DFT results

formula  symmetry  theory  remark  magnetic moment [μB/formula unit]
HfZrMn4  F-43m  PBEsol+SOC  another spin order may be lower  2.72
TiFe2CoNi  P4mm  DFT (r2SCAN)  another spin order may be lower  8.07
BaZnMoF7  P21/c  DFT (r2SCAN)  the magnetic order is undecided  0.00
CeNiO3  R-3c  HISS  another spin order may be lower  2.0
CrNi5  P-62m  hybrid DFT (HSE06)  -  7.71
vanadium pentachloride (VCl5)  C2/m  r2SCAN+D4  -  0.00
SrEu2BN3  P4/mmm  DFT (r2SCAN)  -  14.0
BaSr4O5  C2/m  r2SCANh  -  0.00
Th3Si2  P4/mbm  HSEsol  -  0.00
Rb3Sc2CrO6  R-3m  DFT (r2SCAN)  the magnetic order is undecided  3.0
UPt2Sn  P63/mmc  DFT-PBEsol  other calculations of this phase find no net moment  1.35
Li2In4GaAlSb4Te4  P-42m  r2SCAN+rVV10  -  0.00
MgCd2ZnO4  Imma  r2SCAN+rVV10  -  0.00
CoAl6Sn2  P-62m  DFT (r2SCAN)  -  0.00
Y2Mn2CoNiGe4  C222  DFT-PBEsol  another spin order may be lower  5.0
KCo2AsTe  I4mm  DFT (r2SCAN)  -  0.00